Simulation summary

Formula	Space group	System	Method	Remark	Result
Nb2NiRuSn2	I-42d	Nb vacancy (VNb), in the growth that favours it most	r2SCAN with HSE06 band edges	-	formation energy at the VBM for charge state -2 3.67 eV; formation energy at the VBM for charge state -3 4.26 eV
m-ZrO2	-	Al interstitial defect (Al(i)), in the growth that favours it most	r2SCAN with HSE06 band edges	further charges may be stable	formation energy at the VBM for charge state +3 -8.88 eV; formation energy at the VBM for charge state +2 -4.69 eV; formation energy at the VBM for charge state +1 -0.27 eV
Bi4In2S9	P-3c1	N incorporated on the S sublattice (NS), site 12g at 0.03 0.35 0.91, in the growth that favours it most	r2SCAN+rVV10 with HSE06 band edges	-	formation energy at the VBM for charge state +1 2.96 eV; formation energy at the VBM for charge state -1 3.18 eV
AgPO3	P2_1/c	interstitial Ag (Ag(i)), in the growth that favours it most	r2SCAN with HSE06 band edges	further charges may be stable	formation energy at the VBM for charge state +1 -0.64 eV; formation energy at the VBM for charge state -1 5.58 eV
BaP10	Cmc2_1	C incorporated on the P sublattice (CP), site 4a at 0 0.45 0.94, in the growth that favours it most	r2SCAN with HSE06 band edges	-	formation energy at the VBM for charge state +1 1.96 eV; formation energy at the VBM for charge state 0 2.15 eV; formation energy at the VBM for charge state -1 2.83 eV
BaZnSnS4	Fdd2	La incorporated on the Ba sublattice (LaBa), site 8a at 0 0 0.0, in the growth that favours it most	r2SCAN+rVV10 with HSE06 band edges	-	formation energy at the VBM for charge state +1 -1.26 eV; formation energy at the VBM for charge state -1 3.73 eV
Cs3IO5	Cmcm	interstitial O (O(i)), in equilibrium with the phases into which the crystal would decompose	r2SCAN with HSE06 band edges	-	formation energy at the VBM for charge state -1 3.19 eV; formation energy at the VBM for charge state -2 5.83 eV
Aurivillius-phase Bi2W2O9	Pbcn	Sn incorporated on the Bi sublattice (SnBi), in the growth that favours it most	r2SCAN with HSE06 band edges	-	formation energy at the VBM for charge state +1 -1.07 eV; formation energy at the VBM for charge state 0 1.41 eV; formation energy at the VBM for charge state -1 3.60 eV
LiGeBO4	I-4	B vacancy (VB), in the growth that favours it most	r2SCAN with HSE06 band edges	further charges may be stable	formation energy at the VBM for charge state +3 2.98 eV; formation energy at the VBM for charge state +2 3.31 eV; formation energy at the VBM for charge state +1 3.60 eV; formation energy at the VBM for charge state 0 5.96 eV; formation energy at the VBM for charge state -1 8.71 eV; formation energy at the VBM for charge state -2 11.51 eV
Ca2Al2Sn2O9	Pbcn	Li incorporated on the Ca sublattice (LiCa), in the growth that favours it most	r2SCAN with HSE06 band edges	further charges may be stable	formation energy at the VBM for charge state 0 2.13 eV; formation energy at the VBM for charge state -1 3.80 eV
Ag6SiO4(SeO4)	I4_1/amd	Ag vacancy (VAg), site 8e at 0 0.25 0.11, in equilibrium with the phases into which the crystal would decompose	r2SCAN with HSE06 band edges	-	formation energy at the VBM for charge state 0 1.38 eV; formation energy at the VBM for charge state -1 1.44 eV
SrYF5	C2/c	Y vacancy (VY), in the growth that favours it most	r2SCAN with HSE06 band edges	-	formation energy at the VBM for charge state +2 3.54 eV; formation energy at the VBM for charge state 0 5.85 eV; formation energy at the VBM for charge state -1 7.59 eV; formation energy at the VBM for charge state -2 9.48 eV; formation energy at the VBM for charge state -3 12.20 eV
Ca3Al2O6	I4/mmm	Si on Al's site, in the growth that favours it most	r2SCAN with HSE06 band edges	-	formation energy at the VBM for charge state +1 -1.79 eV
ordered GeTe0.5Se0.5	R3m	N incorporated on the Te sublattice (NTe), in the growth that favours it most	r2SCAN+rVV10 with HSE06 band edges	-	formation energy at the VBM for charge state 0 2.17 eV; formation energy at the VBM for charge state -1 2.18 eV
Ba2MgC6O6N6	R-3	K on Ba's site, in equilibrium with the phases into which the crystal would decompose	r2SCAN with HSE06 band edges	further charges may be stable	formation energy at the VBM for charge state 0 2.41 eV; formation energy at the VBM for charge state -1 3.67 eV
Bi2AsS2	C2/m	O incorporated on the S sublattice (OS), site 4i at 0.33 0 0.42, in the growth that favours it most	r2SCAN+rVV10 with HSE06 band edges	-	formation energy at the VBM for charge state 0 0.62 eV; formation energy at the VBM for charge state -1 1.60 eV; formation energy at the VBM for charge state -2 2.54 eV